Computed values

compound & symmetry & system & functional & calculated Eg [eV] \\
\hline
Ag4Au4Al & Cm & +2% biaxial strain in the (001) plane, other dimensions held & GGA-PBEsol & 0.00 \\